First-principles data

Compound	Symmetry	Functional	Result
La5InSe4	I4/m	PBEsol	total magnetization per formula unit 0.00 μB
MnP-type RuP	-	r2SCAN	total spin moment 0.00 μB/formula unit